Simulation summary

DFT-r2SCAN run on FeSn [Pmma, No. 51] finished: saturation magnetization = 0.80 T, DOS spin polarization at EF = -19 %
DFT-r2SCAN run on ordered Hf0.8Ti0.2N [I4/m, No. 87] finished: saturation magnetization = 0.042 T, DOS spin polarization at EF = -8 %
DFT-r2SCAN run on AgMn2S4 [P2/m, No. 10] finished: saturation magnetization = 0.61 T, DOS spin polarization at EF = 100 %
r2SCAN+U run on Mg30MnVO32 [P4/mmm, No. 123] finished: saturation magnetization = 0.039 T